According to r²SCAN, In$_2$Ni$_4$Y$_3$ (C2/m) has a Ni–Ni nearest-neighbor distance of 2.40 Å, a first-neighbor distance r(Ni–In) of 2.56 Å and a first-neighbor distance r(Y–Ni) of 2.79 Å.
At the r²SCAN+U level, SnInNi$_2$O$_6$ (R3) shows a first-neighbor distance r(Ni–O) of 1.99 Å, a first-neighbor distance r(Sn–O) of 2.04 Å and a first-neighbor distance r(In–O) of 2.11 Å.
At the r²SCAN level, PtNi$_4$Y$_2$As$_3$ (P-4m2) shows a first-neighbor distance r(Ni–As) of 2.26 Å, a first-neighbor distance r(Ni–Pt) of 2.44 Å and a first-neighbor distance r(Y–Ni) of 3.04 Å.
According to r²SCAN, ZnCu$_2$SiS$_4$ (Pmn2$_1$) has a first-neighbor distance r(Si–S) of 2.14 Å, a first-neighbor distance r(Cu–S) of 2.27 Å and a first-neighbor distance r(Zn–S) of 2.32 Å.
According to r²SCAN, PuYNa₂O₆ (No. 146) has a first-neighbor distance r(Pu–O) of 2.00 Å, a first-neighbor distance r(Y–O) of 2.23 Å and a first-neighbor distance r(Na–O) of 2.34 Å.
According to r²SCAN, Ti4CNS2 (P-3m1) has a first-neighbor distance r(Ti–N) of 2.12 Å, a first-neighbor distance r(Ti–C) of 2.15 Å and a first-neighbor distance r(Ti–S) of 2.51 Å.
According to r²SCAN+rVV10, Ti$_3$CrTe$_8$ (R-3m) has a first-neighbor distance r(Cr–Te) of 2.73 Å and a first-neighbor distance r(Ti–Te) of 2.76 Å.
According to r²SCAN, Mn$_2$NiTe$_4$ (Fd-3m) has a first-neighbor distance r(Ni–Te) of 2.48 Å and a first-neighbor distance r(Mn–Te) of 2.77 Å.
According to r²SCAN+rVV10, Ca3AsBr3 (Pm-3m) has a first-neighbor distance r(Ca–As) of 2.94 Å and a first-neighbor distance r(Ca–Br) of 2.94 Å.
According to r²SCAN, Li2NpS3 (C2/m) has a first-neighbor distance r(Li–S) of 2.66 Å and a first-neighbor distance r(Np–S) of 2.69 Å.
At the r²SCAN level, PbPaWO6 (P-31c) shows a first-neighbor distance r(W–O) of 1.97 Å, a first-neighbor distance r(Pa–O) of 2.19 Å and a first-neighbor distance r(Pb–O) of 2.58 Å.
At the r²SCAN level, Al$_2$GaZnYb (I4mm) shows a first-neighbor distance r(Zn–Ga) of 2.41 Å, a first-neighbor distance r(Zn–Al) of 2.55 Å and a first-neighbor distance r(Yb–Ga) of 3.12 Å.
At the r²SCAN level, NbZr$_6$Hf (Amm2) shows a first-neighbor distance r(Zr–Nb) of 2.98 Å, a Zr–Zr nearest-neighbor distance of 3.01 Å and a first-neighbor distance r(Hf–Zr) of 3.11 Å.
According to r²SCAN, Hf$_3$Sc$_3$MnN$_8$ (R-3m) has a first-neighbor distance r(Mn–N) of 2.06 Å, a first-neighbor distance r(Hf–N) of 2.20 Å and a first-neighbor distance r(Sc–N) of 2.23 Å.
According to r²SCAN+rVV10, PdGeTeS$_2$ (C2/m) has a first-neighbor distance r(Ge–S) of 2.21 Å, a first-neighbor distance r(Pd–S) of 2.38 Å and a first-neighbor distance r(Pd–Te) of 2.57 Å.
At the r²SCAN+U level, URb$_2$Si$_3$O$_9$ (P6$_3$/m) shows a first-neighbor distance r(Si–O) of 1.61 Å, a first-neighbor distance r(U–O) of 2.26 Å and a first-neighbor distance r(Rb–O) of 2.96 Å.
According to r²SCAN, Ga$_6$Co$_5$ (Immm) has a first-neighbor distance r(Co–Ga) of 2.43 Å.
At the r²SCAN level, Sn$_2$Ni$_2$ZrSc (R3m) shows a first-neighbor distance r(Zr–Ni) of 2.63 Å, a first-neighbor distance r(Ni–Sn) of 2.64 Å and a first-neighbor distance r(Sc–Ni) of 2.66 Å.
At the r²SCAN+rVV10 level, RbIBr$_4$ (C2/c) shows a first-neighbor distance r(I–Br) of 2.68 Å and a first-neighbor distance r(Rb–Br) of 3.51 Å.
According to r²SCAN, PtNi$_2$MnN (P4/mmm) has a first-neighbor distance r(Ni–N) of 1.90 Å, a first-neighbor distance r(Mn–N) of 1.96 Å and a first-neighbor distance r(Mn–Pt) of 2.68 Å.
According to r²SCAN+rVV10, Ba7PS5 (Cmcm) has a first-neighbor distance r(Ba–S) of 3.11 Å and a first-neighbor distance r(Ba–P) of 3.25 Å.
According to r²SCAN, Ru$_2$GdSiC (Cmcm) has a first-neighbor distance r(Ru–C) of 1.86 Å, a first-neighbor distance r(Ru–Si) of 2.47 Å and a first-neighbor distance r(Gd–C) of 2.67 Å.
At the r²SCAN+rVV10 level, VCrSe$_4$ (P-6m2) shows a first-neighbor distance r(Cr–Se) of 2.47 Å and a first-neighbor distance r(V–Se) of 2.49 Å.
According to r²SCAN+rVV10, C6H6BrCdNO3 (P-1) has a first-neighbor distance r(H–Br) of 2.40 Å.